{"formula": "Zr4TiNi", "sg": "P4/mcc", "xc": "DFT-r2SCAN", "log moment slope with log volume": 1.47, "hydrostatic bulk modulus [GPa]": 99.8}